First-principles data

| Formula | Symmetry | Case | Functional | Remark | Result |
|---|---|---|---|---|---|
| Li$_4$InTaO$_6$ | C2, no. 5 | - | r²SCAN | - | Ta–O nearest-neighbor distance 1.98 Å; Li–O nearest-neighbor distance 2.08 Å; In–O nearest-neighbor distance 2.15 Å |
| La$_2$Ir$_2$Sn | C2/c, no. 15 | - | r²SCAN | - | theoretical band-gap energy 0.0 eV |
| Sc3Zn3Ga | Imm2 | - | r²SCAN | - | resistivity–mean free path product along the worst axis 86.8 ×10⁻¹⁶ Ω m² |
| SrGeN$_2$ | I-42d, no. 122 | - | r²SCAN | - | max. thickness-shear k² 17.3 %; largest thin-film piezoelectric coefficient e$_{31}$,f 2.20 C m⁻²; maximum piezoelectric energy-harvesting figure of merit (FOM) 32.0 GPa |
| Zn$_3$PBr$_2$Cl | Pm, no. 6 | - | r²SCAN+rVV10 | - | average Bader charge of Zn 0.86 e; average Bader charge of P -0.86 e; average Bader charge of Br -0.55 e; average Bader charge of Cl -0.61 e |
| Mg$_4$PdGa$_3$ | P4/mmm, no. 123 | - | r²SCAN | - | hyperbolic window width 0.00 eV; interband ε$_2$ averaged over 800–2500 nm 48 |
| strontium carbide-I | - | - | revTPSS | - | theoretical band-gap energy 1.8 eV |
| amorphous Hf–Zr–La–O (20.8 at.% Hf, 11.1 at.% Zr, 1.7 at.% La and 66.4 at.% O) | - | - | r²SCAN+rVV10 | a learned potential made the glass | ρ 8.05 g/cm^3 |
| BaZn$_2$GeSi | I4mm, no. 107 | - | TM | - | DOS within ~0.4 eV of E$_F$ 0.192 states/eV per atom |
| barium tungstate (BaWO$_4$) | P2$_1$/c, no. 14 | interstitial barium (Ba$_{i}$) | r²SCAN with HSE06 band edges | further charges may be stable | number of unpaired spins in charge state +2 0.00; number of unpaired spins in charge state +1 1 |
| AgCuIn$_2$S$_4$ | I-42m, no. 121 | - | r²SCAN | - | incompressibility 67 GPa |
| GeTa$_2$O$_6$ | C2/c, no. 15 | - | r²SCANh | - | net magnetic moment μ 0.0 μ_B/atom |
| BaMg$_2$InGe | I4mm, no. 107 | - | r²SCAN | - | atomic volume 27 Å3/atom |
| Na$_2$CeSbSe$_4$ | P2/m, no. 10 | - | r²SCAN+rVV10 | - | m$_e$* 0.33 m0 |
| Cu5Ag3 | P4/mmm | - | r²SCAN | - | unscreened Drude plasma frequency ħω_p 8.68 eV; lowest principal unscreened plasma frequency 8.30 eV; −Re(ε)/Im(ε) at a wavelength of 633 nm 2.2; solar-weighted absorptance of an optically thick sample 17 %; daylight transmittance of a 10 nm film 43 %; hyperbolic window width 0.00 eV |
| La$_3$ZrIn$_{12}$ | P4/mmm, no. 123 | - | r²SCAN | - | single-crystal elastic constant C11 97.7 GPa; single-crystal elastic constant C12 41.0 GPa; single-crystal elastic constant C13 40.8 GPa; single-crystal elastic constant C33 94.7 GPa; single-crystal elastic constant C44 30.8 GPa; single-crystal elastic constant C66 29.6 GPa |